Computed values

According to DFT-HSE06, orthorhombic Pd5NiGeSi2 [Amm2] has a unit cell volume of 248.8 Å³, a number of atoms in the cell of 18 and a volume per atom of 13.82 Å³.